DFT results

[r2SCAN+rVV10] CeNa3Cl7 (space group Cm): conventional cell volume = 560.8 Å³, number of formula units Z = 2
[r2SCAN+rVV10] Ba4NI4F (space group Pban): unit-cell volume = 722.8 Å³, number of atoms in the cell = 20
[r2SCAN meta-GGA] GdAsO4 (gadolinium orthoarsenate) (space group P4/nbm): unit cell volume = 144.0 Å³, number of atoms in the cell = 12, volume per atom = 12.00 Å³
[PET-MAD-S 1.6+D3(BJ) (machine-learned potential)] C2H8BrN (space group C2/m): unit cell volume (Z = 4) = 480.8 Å³